Simulation summary

When tetragonal SrAu4ZnIn [I-4m2, no. 119] is calculated with r2SCAN, the volume of the unit cell is 283.1 Å³ and the number of atoms in the cell is 14.

We ran WC on orthorhombic CaMgN12 [F222, no. 22] and found that its volume of the unit cell is 686.8 Å³ and its number of atoms in the cell is 56.

We ran BEEF-vdW on tetragonal Fe2PdPt [I-4m2, no. 119] and found that its volume of the unit cell is 113.7 Å³ and its number of atoms in the cell is 8.

When cubic Sr2TiSnO6 [Fm-3m, no. 225] is calculated with WC, the volume of the unit cell is 503.3 Å³ and the number of formula units Z is 4.

When orthorhombic Ba3AsBr3 [Pmmm, no. 47] is calculated with r²SCAN+rVV10, the volume of the unit cell (Z = 1) is 287.1 Å³.

When orthorhombic CaLaCrO4 [Aem2, no. 39] is calculated with PBE, the volume of the unit cell is 361.5 Å³, the number of formula units Z is 4 and the volume per atom is 12.91 Å³.

We ran rVV10 on rhombohedral In3Te4 [R-3m, no. 166] and found that its volume of the unit cell (hexagonal axes, Z = 3) is 680.3 Å³.

When CdZnSe2 [P-4m2] is calculated with PET-OMat-S (machine-learned potential), the volume of the unit cell is 106.5 Å³ and the number of formula units Z is 1.

We ran r2SCAN on rhombohedral LiZnSeH [R-3m, no. 166] and found that its volume of the unit cell (hexagonal axes, 24 atoms) is 385.2 Å³.

We ran r2SCAN on tetragonal YCoFeSi2 [I-4m2, no. 119] and found that its volume of the unit cell is 145.7 Å³ and its number of formula units Z is 2.

When hexagonal PtS2 [P63mc, no. 186] is calculated with rVV10, the volume of the unit cell is 118.9 Å³ and the number of atoms in the cell is 6.

We ran r²SCAN+D4 on tetragonal Ba3InS4Cl [I4/mcm, no. 140] and found that its volume of the unit cell (36 atoms) is 1012 Å³.

When tetragonal Sc3Si2 [P4/mbm, no. 127] is calculated with r2SCAN, the volume of the unit cell is 193.9 Å³ and the number of formula units Z is 2.

We ran r2SCAN on ZnAu2Al [P4/mmm] and found that its volume of the unit cell (4 atoms) is 63.28 Å³.

We ran WC on orthorhombic CaYC4 [Cmmm, no. 65] and found that its volume of the unit cell (Z = 2) is 169.1 Å³.

When monoclinic ScGaAl2O6 [Cm, no. 8] is calculated with MACE-MPA-0 (machine-learned potential), the volume of the unit cell is 217.4 Å³ and the number of formula units Z is 2.

We ran r2SCAN on tetragonal ScTiP [P4/nmm, no. 129] and found that its volume of the unit cell (Z = 2) is 99.78 Å³.

We ran MACE-MPA-0 (machine-learned potential) on Pb2CoCdO4 [P4/mmm] and found that its volume of the unit cell is 135.3 Å³ and its number of atoms in the cell is 8.

We ran rev-vdW-DF2 on hexagonal ScBN2 [P-6m2, no. 187] and found that its volume of the unit cell (4 atoms) is 56.58 Å³ and its volume per atom is 14.15 Å³.

We ran HSE06 on Pb4HfTi3O12 [I4mm] and found that its volume of the unit cell (40 atoms) is 544.4 Å³.

When orthorhombic Ba4In2O7 [Cmcm, no. 63] is calculated with r²SCAN+rVV10, the volume of the unit cell (Z = 4) is 970.8 Å³.

When Cd3Zn5S4Se4 [P3m1] is calculated with PBEsol, the volume of the unit cell is 364.0 Å³ and the number of atoms in the cell is 16.

When tetragonal CaZnPtGe2 [I-4m2, no. 119] is calculated with PBEsol, the volume of the unit cell is 182.5 Å³ and the number of formula units Z is 2.

When monoclinic ordered GdCoSi1.5Ge1.5 [C2, no. 5] is calculated with HSE06, the volume of the unit cell is 329.8 Å³ and the number of atoms in the cell is 20.

We ran r2SCAN on monoclinic K2CaCd2Te4 [C2/m, no. 12] and found that its volume of the unit cell is 633.1 Å³ and its number of formula units Z is 2.

We ran r²SCAN+U on AlCr2VO6 [R3] and found that its volume of the unit cell (hexagonal axes, Z = 3) is 285.9 Å³ and its volume per atom is 9.530 Å³.

We ran optPBE-vdW on RbCdSbBr2Cl4 [C2] and found that its volume of the unit cell is 615.0 Å³ and its number of formula units Z is 2.

We ran LDA on tetragonal MgAt2 [P42/nmc, no. 137] and found that its volume of the unit cell is 246.8 Å³ and its number of atoms in the cell is 6.

When In2Ga3AlP6 [Cm] is calculated with GFN1-xTB (tight binding), the volume of the unit cell (Z = 2) is 558.7 Å³.

We ran r2SCAN on rhombohedral ordered Sn0.2Si0.3Ge0.5 [R3m, no. 160] and found that its volume of the unit cell (hexagonal axes, 30 atoms) is 724.4 Å³ and its volume per atom is 24.15 Å³.

We ran r²SCAN+U on tetragonal SrCaVO4 [P4/nmm, no. 129] and found that its volume of the unit cell (Z = 2) is 178.5 Å³.

When tetragonal Pd4CuNiIn6 [I4/mmm, no. 139] is calculated with PBEsol, the volume of the unit cell is 398.9 Å³, the number of formula units Z is 2 and the volume per atom is 16.62 Å³.